compound; space group; case; method; remark; result
Ag1 Bi3 S5; #12; -; r2SCAN with spin–orbit coupling; The undoped crystal's own electrons and holes change the coefficient by 10 μV/K or more up to 10¹⁹ per cm³ at 600 K and up to 10²⁰ at 900 K, and the second set's often at heavier doping and lower temperature too. Those values, of which some even have their sign reversed, hang on the gap, and on giving electrons and holes the same relaxation time. r2SCAN usually makes a gap too narrow; "thermoelectric power of the undoped crystal at 300 K with density-of-states scattering -316 uV/K; thermoelectric power of the undoped crystal at 600 K with density-of-states scattering -228 uV/K; thermoelectric power of the undoped crystal at 900 K with density-of-states scattering -191 uV/K"
Ca2 O7 V2; #2; under biaxial strain of +2% in the (001) plane, other dimensions fixed; DFT-PBEsol; -; "lowest q = 0 optical phonon frequency ν_opt (minus sign if imaginary) 63.55 cm-1; average electronic part of the relative permittivity 3.995; isotropically averaged refractive index n(λ → ∞) 1.999"